Calculations on titanium orthosilicate (F4̄3m) with GGA-PBE yield a unit cell volume of 502.1 Å³ and a number of atoms in the cell of 24.
Calculations on LiAuTe (P63mc) with HSE12s yield a unit cell volume (Z = 2) of 132.8 Å³.
Calculations on HfNNbO₃ (P2₁) with r2SCAN meta-GGA yield a cell volume V of 133.6 Å³, a number of formula units Z of 2 and a volume per atom of 11.13 Å³.
Calculations on Al₂Cu₃Sc (P6₃/mmc) with r2SCAN meta-GGA yield a cell volume of 173.9 Å³ and a number of atoms in the cell of 12.
Calculations on Al₃As₂Ga₃P₄ (P3m1) with rMS-RPBEl yield a unit cell volume (12 atoms) of 259.4 Å³ and a volume per atom of 21.62 Å³.
Calculations on CuGe2As3 (Cc) with MACE-MPA-0 (machine-learned potential) yield a unit cell volume (24 atoms) of 539.9 Å³ and a volume per atom of 22.50 Å³.
With B3LYP, we obtain for inverse Heusler CoFe₂Ga a volume of the unit cell of 203.0 Å³, a number of atoms in the cell of 16 and a volume per atom of 12.69 Å³.
Calculations on Ag₂La₅Sn (I4/mcm) with PET-OMat-S (machine-learned potential) yield a unit cell volume of 1004 Å³ and a number of atoms in the cell of 32.
Calculations on InLi₂Mg (Fm3̄m) with GGA-PBE yield a conventional cell volume (Z = 4) of 302.6 Å³.
Calculations on RbSr2BiO5 (Immm) with LAK yield a volume of the unit cell of 318.3 Å³ and a number of atoms in the cell of 18.
Calculations on wurtzite-derived magnesium germanium nitride with r2SCANh yield a unit cell volume (Z = 4) of 186.2 Å³ and a volume per atom of 11.64 Å³.
With r2SCAN+rVV10, we obtain for AlOTi₂ (P6₃/mmc) a unit-cell volume (Z = 2) of 101.8 Å³.
With r2SCAN+rVV10, we obtain for AgCl₂Cs (P4/mbm) a cell volume V (8 atoms) of 257.0 Å³.
With optB88-vdW, we obtain for GeSb₂Se₂Te₂ (Cm) a volume of the conventional unit cell (14 atoms) of 422.5 Å³.
With r2SCAN meta-GGA, we obtain for Cd2GeSiAs4 (I-4) a unit cell volume of 393.6 Å³, a number of atoms in the cell of 16 and a volume per atom of 24.60 Å³.
Calculations on La₂O₆PbSn (R3) with r2SCAN meta-GGA yield a unit cell volume (hexagonal axes) of 487.0 Å³ and a number of formula units Z of 3.
Calculations on AlCu₂Mn Heusler alloy with PET-OMat-S (machine-learned potential) yield a cell volume V of 207.9 Å³ and a number of atoms in the cell of 16.
Calculations on BrCl₅CsSnTl (Imm2) with SevenNet-0 (machine-learned potential) yield a conventional cell volume (18 atoms) of 613.7 Å³.
With MS2, we obtain for rocksalt silver(I) chloride a cell volume of 170.0 Å³, a number of formula units Z of 4 and a volume per atom of 21.25 Å³.
With r2SCAN meta-GGA, we obtain for Hf2TiAgC (P4/mmm) a unit cell volume (Z = 1) of 83.80 Å³.
Calculations on caesium telluride (P6̄2m) with r2SCAN meta-GGA yield a cell volume (Z = 3) of 480.2 Å³.
With r2SCAN+rVV10, we obtain for Pd2AsI2 (R3m) a volume of the conventional unit cell (hexagonal axes, 15 atoms) of 367.2 Å³ and a volume per atom of 24.48 Å³.
Calculations on In₃P₂Sb (Imm2) with GGA-PBEsol yield a unit cell volume (Z = 2) of 338.0 Å³ and a volume per atom of 28.16 Å³.
With PET-OMAD-S (machine-learned potential), we obtain for BAlN2 (P3m1) a volume of the unit cell of 97.99 Å³ and a number of atoms in the cell of 12.
Calculations on CHf₂I₂ (P3̄m1) with r2SCAN+D4 yield a unit cell volume of 113.0 Å³ and a number of atoms in the cell of 5.
With r2SCAN+U+rVV10, we obtain for Cl₇Mo₃Se (Cm) a unit cell volume (22 atoms) of 508.0 Å³.
With PET-OMAD-S (machine-learned potential), we obtain for NbTi₅ (P6̄2m) a cell volume (6 atoms) of 101.4 Å³ and a volume per atom of 16.90 Å³.
With PW91, we obtain for palladium (Fm3̄m) a cell volume (4 atoms) of 61.13 Å³.
Calculations on B₄Co₂Re (Immm) with r2SCAN meta-GGA yield a conventional cell volume of 113.3 Å³ and a number of atoms in the cell of 14.
Calculations on FeB (P-6m2) with GGA-PBEsol yield a volume of the conventional unit cell (Z = 1) of 15.89 Å³.
Calculations on Ag₃SeTe₅Tl₃ (Cm) with HSE06 hybrid DFT yield a cell volume V (Z = 2) of 653.7 Å³.
Calculations on Cd₄S₃Se₃Zn₂ (P3̄m1) with GGA-PBE yield a cell volume V of 249.2 Å³ and a number of atoms in the cell of 12.